{"compound": "Al2GaAs3", "space_group": "No. 9", "method": "r2SCAN", "mean electron effective mass [m_e]": 0.36}
{"compound": "Pb3O4", "space_group": "Pbam", "system": "(110) surface, ending in O over 2 Pb, from the bulk band edges", "method": "HSE06", "surface electron affinity [eV]": 3.7}
{"compound": "CaRb3F6", "space_group": "No. 2", "method": "r2SCAN", "mean Bader charge (Rb) [e]": 0.90, "mean Bader charge (Ca) [e]": 1.67, "mean Bader charge (F) [e]": -0.73}
{"compound": "amorphous Al51Si49 oxynitride with 22% N", "method": "r2SCAN+rVV10", "remark": "a learned potential made the glass", "harmonic heat capacity (100 K) [J/(g K)]": 0.226, "harmonic heat capacity (150 K) [J/(g K)]": 0.389, "harmonic heat capacity (200 K) [J/(g K)]": 0.531, "harmonic heat capacity (250 K) [J/(g K)]": 0.652, "harmonic heat capacity (300 K) [J/(g K)]": 0.750, "harmonic heat capacity (400 K) [J/(g K)]": 0.895}